First-principles data

ThU₃Al₈ intermetallic (space group R3m), (0001) slab | RPBE | ΔE_H (RPBE): -0.38 eV
rhombohedral PdAl(527̄0) surface | RPBE | ΔE_H (RPBE): -0.10 eV | adsorption energy of CO calculated with the RPBE functional: -0.62 eV | difference in adsorption energy (H minus CO) calculated with the RPBE functional: 0.52 eV
uranium nickel arsenide (UNiAs₂) (space group P4/nmm), (001) slab | RPBE | ΔE_H (RPBE): 0.04 eV | ΔE_N (RPBE): -0.01 eV | DFT-RPBE ΔΔE_ads(H − N): 0.05 eV
rhodium zinc germanide (Rh₃Zn₂Ge) (space group P3̄m1), (101̄2) slab | RPBE | ΔE_H (RPBE): -0.30 eV | adsorption energy of CH₃ calculated with the RPBE functional: 1.04 eV | difference in adsorption energy (H minus CH₃) calculated with the RPBE functional: -1.34 eV